Computed values

Crystal & Symmetry & Functional & DOS(E_F)/(mean DOS on the fuller side) & Average electronic DOS on the fuller side of E_F [per eV per atom] \\
\hline
AlSiSr & P-6m2, No. 187 & r²SCAN & 0.95 & 0.41 \\
PdSb3Zr5 & P6_3/mcm, No. 193 & r²SCAN & 0.87 & 0.69 \\